Computed values

1. Hf3PdAl3 (Cmcm): r2SCAN meta-GGA L* (CIELAB colour) 75, a* (CIELAB colour) 3, b* value 3, metric chroma C*_ab 4
2. SnGe5 (Imm2), +4.5% (010) biaxial strain: GGA-PBEsol atomic volume 26.4 A^3/atom
3. ScAsS (P3m1): r2SCAN meta-GGA E_form -1.47 eV/atom
4. SrMoF6 (C2/m): r²SCAN+U ρ_calc 3.04 g/cc
5. K3NpF6 (P2_1/c): r2SCAN meta-GGA E_form -3.40 eV/atom
6. LaNiSnH2(10-12) slab (P6_3/mmc), alternative termination, non-spin-polarized: r2SCAN meta-GGA vacuum work function 3.60 eV
7. NaRh2O4 (Pnma): GGA-PBEsol E_form -1.08 eV/atom
8. AgScSi2O6 (C2/c): r2SCAN meta-GGA shear modulus μ 57.1 GPa, tensile modulus 148 GPa, Poisson ratio 0.30, ρ_calc 4.33 g/cc, inverse volume compressibility 121 GPa, elastic anisotropy index Aᵁ 0.54
9. Na3Sc2SbSe6 (C2/m): r2SCAN meta-GGA minimum Sc–Se interatomic distance 2.74 angstrom, minimum Sb–Se interatomic distance 2.85 angstrom, minimum Na–Se interatomic distance 2.94 angstrom
10. Cu2SnSe2S(001) slab (Cmc2_1): r²SCAN+rVV10 surface energy 0.43 J m⁻²
11. Cu3AlS4 (I-42m), +2.25% [001] uniaxial strain: HISS calculated band-gap energy 0.00 eV
12. Bi2MgPtO6 (P2_1/c), positive charge carriers (holes): r²SCAN+SOC 300 K Seebeck coefficient when doped to 1e+18 carriers per cubic centimeter 668 μV K⁻¹, 300 K Seebeck coefficient when doped to 1e+19 carriers per cubic centimeter 470 μV K⁻¹, 300 K Seebeck coefficient when doped to 1e+20 carriers per cubic centimeter 279 μV K⁻¹, 300 K Seebeck coefficient when doped to 1e+21 carriers per cubic centimeter 115 μV K⁻¹
13. CuAlI4 (I222): HSE06 hybrid DFT calculated smallest valence-to-conduction band separation at the same k-point 4.23 eV, calculated fundamental gap including spin–orbit effects 3.97 eV, ρ_calc 3.53 g/cc, energy relative to competing phases -27 meV atom⁻¹
14. Ba2Au12Ga7 (P-3): r2SCAN meta-GGA electron occupation of the 5p subshell per barium atom 6.0, Ba 5p-band center vs. E_F (occupied states) -13.54 eV, electron occupation of the 5d subshell per gold atom 9.6, Au 5d-band center vs. E_F (occupied states) -4.77 eV, electron occupation of the 4s subshell per gallium atom 1.5, Ga 4s-band center vs. E_F (occupied states) -6.38 eV
15. CaLaFe4Ge4 (P4/mmm), fixed CaLaRu4Ge4 cell: r2SCAN meta-GGA average DOS within approximately ±0.2 eV of the Fermi level 0.677 states/eV per atom
16. V5Zn (Cmmm): r2SCAN meta-GGA L* (CIELAB colour) 78, a* (CIELAB colour) 0.00, b* value 2, metric chroma C*_ab 2
17. NaZnCrCl6 (P-31c): r²SCAN+U E_hull 21 meV atom⁻¹, ρ_calc 2.87 g/cc
18. NaCl(110) [Fm-3m]/CuInSe2(110) [I-42d] junction, lattice match 2: r²SCAN+rVV10 with HSE06 band edges VBM of the film relative to the substrate -3.43 eV, CBM of the film relative to the substrate 2.52 eV
19. CuGaAl (F-43m): DFT-LDA atomic volume 15.1 A^3/atom
20. LaZn3N3 (P6_3/mmc): r²SCAN shifted to the HSE06 gap long-wavelength refractive index 2.64, high-frequency relative permittivity 6.98, 589 nm refractive index 2.88, long-wavelength refractive-index anisotropy 0.055, birefringence (λ = 589 nm) 0.137, photon energy at which the direct absorption coefficient reaches 1 μm⁻¹ 1.92 eV
21. Ga4SbP3 (I-42m): r²SCAN+rVV10 compression modulus 79 GPa
22. BaNiSn (Pnma), 119Sn Mössbauer spectrum: r2SCAN meta-GGA Sn Mössbauer isomer shift with respect to CaSnO3 or SnO2 1.92 mm/s, electric quadrupole splitting at the tin nucleus 1.34 mm/s, V_zz(Sn) -14.1 ×10²¹ V/m², Sn-site field-gradient asymmetry parameter 0.96
23. Sr4TiCoO8 (Cmmm): vdW-DF-C09 average DOS within approximately ±0.4 eV of the Fermi level 0.327 states/eV per atom, spin polarisation near the Fermi level -66.53 %, maximum site-projected spin moment 0.707 Bohr magnetons
24. Hf6CuSn2 (P-62m): r2SCAN meta-GGA V_zz(Cu) 2.93 ×10²¹ V/m², Cu-site field-gradient asymmetry parameter 0.00, modulus of the copper nuclear quadrupole coupling e²Qq/h 15.6 MHz, highest nuclear quadrupole resonance frequency of copper 7.80 MHz, V_zz(Sn) 8.83 ×10²¹ V/m², Sn-site field-gradient asymmetry parameter 0.00
25. LiBaAgAs2 (I-4m2): HSE06 hybrid DFT calculated band-gap energy 0.00 eV
26. B19 TiPd (Pmma), Co substituting for Pd, 6.25% Co: HSE06 hybrid DFT (remark: doubtful: the cells may differ in a second way, such as a distortion that only some of them made, so their differences needn't come from the stated change) average DOS within approximately ±0.4 eV of the Fermi level 0.672 states/eV per atom
27. AgAsO3 (R-3): r2SCAN meta-GGA 15 component of the elastic stiffness tensor in Voigt notation 2.9 GPa
28. Nb2P4O15 (P21): HSE06 hybrid DFT calculated smallest valence-to-conduction band separation at the same k-point 5.34 eV, calculated fundamental gap including spin–orbit effects 5.33 eV
29. Ta5Cr (C2/m): r2SCAN meta-GGA mean Ta Bader volume 17.6 Å³, mean Cr Bader volume 13.9 Å³
30. Ca3Au2Bi2 (Immm): r²SCAN+rVV10 E_form -0.79 eV/atom
31. InN(11-20) [P6_3mc]/MgSiAs2(101) [I-42d] junction: r²SCAN+rVV10 with HSE06 band edges VBM of the film relative to the substrate -0.79 eV, CBM of the film relative to the substrate -1.87 eV
32. Ca3Al3TaSi2O14 (calcium tantalum aluminum silicate) (P321), n-type conduction: r²SCAN+SOC (remark: The electrons are so heavy that they may hop rather than move in bands, which the calculation assumes) (PF/τ)_max (300 K) 15 ×10¹⁰ W/(m K² s), (PF/τ)_max (600 K) 14 ×10¹⁰ W/(m K² s), (PF/τ)_max (900 K) 11 ×10¹⁰ W/(m K² s)